First-principles data

Compound & Symmetry & System & Theory & Remark & Surface energy [J m⁻²] \\
\hline
monoclinic Ca$_5$CuO$_6$ (10-1) & C2/m & O-terminated, with Ca$_5$CuO$_4$ beneath & r2SCAN & - & 0.77 \\
triclinic CsHg (010) & P-1 & Cs-terminated, with Hg beneath & r2SCAN & - & 0.13 \\
monoclinic Cu$_2$ZnSiSe$_2$S$_2$ (001) & C2 & terminated by a half layer of Zn, with Se beneath & r2SCAN & - & 0.60 \\
rhombohedral Li$_3$Mg$_2$Ni$_2$ (10-14) & R-3m & non-spin-polarized & r2SCAN & perhaps lowered by a distortion & 0.79 \\
tetragonal B$_2$AsP (102) & I-42d & - & r2SCAN & - & 1.83 \\
Bi2Zr6N5 & R-3m & (0001) surface & r2SCAN+rVV10 & - & 0.24 \\
monoclinic CaYHf$_2$N$_4$ (10-1) & P2/m & - & r2SCAN & - & 1.29 \\
tetragonal Al$_2$TeS$_2$ (110) & I4$_1$md & - & r2SCAN & - & 0.55 \\
triclinic Ba$_3$Si$_2$B$_6$O$_{16}$ (011) & P-1 & terminated by a half layer of Ba, with B beneath & r2SCAN & - & 0.72 \\
orthorhombic Hg$_4$SeS$_3$ (010) & Pmn2$_1$ & - & r2SCAN+rVV10 & - & 0.31 \\
CdZnGe2Sb4 & I-4 & (110) surface & r2SCAN & - & 0.52 \\
trigonal PdAuIn$_2$ (0001) & P-3m1 & terminated by a half layer of Au, with In beneath & r2SCAN & - & 1.14 \\